{"formula": "Bi₃SbSe₆", "sg": "R3m, rhombohedral", "xc": "r²SCAN+rVV10", "modulus of rigidity (G) [GPa]": 21, "tensile modulus [GPa]": 52}
{"formula": "KCu2OsBr8", "sg": "P-1", "xc": "r²SCAN+rVV10", "electron effective mass along an axis tilted 3 degrees from [111] [m_0]": 0.99, "conduction-band effective mass at 17° to the b direction [m_0]": 1.7}